Task: estimate the r2SCAN result for IrN₂ in P2₁/c.
Answer: cell volume 109.9 Å³ and number of formula units Z 4

Task: estimate the r2SCAN result for Sc₆As₂PSe₃ in C2/m.
Answer: cell volume (24 atoms) 481.5 Å³

Q: What does rev-vdW-DF2 give for ErNaS₂ in R3̄m?
A: The cell volume (hexagonal axes, 12 atoms) is 263.2 Å³.

Task: estimate the HISS result for Ru₂VZr in P4/mmm.
Answer: cell volume (4 atoms) 62.33 Å³